Task: estimate the derived from G0W0 from HSE06 result for Mg2TeSe (P-4m2, No. 115).
Answer: G0W0 correction to the HSE06 band gap 1.02 eV